crystal  symmetry  method  result
BiCs2TeY  Pbcm, #57  HSE06  calculated smallest valence-to-conduction band separation at the same k-point 1.54 eV; calculated band gap including spin-orbit coupling 1.36 eV
Mg2O3Zn  Immm, #71  HSE06  calculated smallest valence-to-conduction band separation at the same k-point 5.38 eV
Hf2N2Te  Immm, #71  r²SCAN  calculated smallest valence-to-conduction band separation at the same k-point 1.21 eV; calculated band gap including spin-orbit coupling 1.12 eV
CdRb2Se4Zn2  C2/m, #12  r²SCAN+rVV10  calculated smallest valence-to-conduction band separation at the same k-point 1.93 eV